Calculated properties

[AM05] LuMn2Ge2 (Fmmm) (remark: another spin order may be lower): magnetic moment = 3.77 μB per formula unit
[r²SCAN] Hf6OsTe2 (#189): net moment per formula unit = 0.00 μB
[r²SCAN] YHfN2 (#166): total magnetic moment per formula unit = 0.00 μB
[r²SCAN] Rb2Hf6N9 (#148): magnetic moment = 0.00 μB per formula unit